DFT results

Crystal & Space group & Method & Result \\
\hline
YAg & Cmcm & SevenNet-0 (machine-learned potential) & cell volume V (8 atoms) 198.5 Å³ \\
Rb$_{2}$Au$_{3}$GeAs & No. 160 & r2SCAN+rVV10 & unit-cell volume (hexagonal axes) 607.1 Å³; number of atoms in the cell 21 \\
TlInClBr & No. 99 & MACE-MPA-0 (machine-learned potential) & unit cell volume (Z = 1) 130.8 Å³; volume per atom 32.69 Å³ \\
Ti$_{2}$IrO$_{6}$ & No. 14 & SCAN & volume of the conventional unit cell (18 atoms) 188.5 Å³ \\
In$_{6}$AlGaS$_{8}$ & No. 38 & MACE-MPA-0 (machine-learned potential) & cell volume (32 atoms) 861.8 Å³ \\
NaCu$_{2}$PSe$_{2}$S$_{2}$ & No. 42 & DFT (LDA) & unit cell volume (Z = 4) 626.5 Å³ \\
RhAgCu$_{4}$ & No. 123 & DFT-HSE06 & cell volume (Z = 1) 79.48 Å³ \\
PrNiGe$_{2}$ & No. 63 & DFT-r2SCAN & unit cell volume 301.1 Å³; number of atoms in the cell 16; volume per atom 18.82 Å³ \\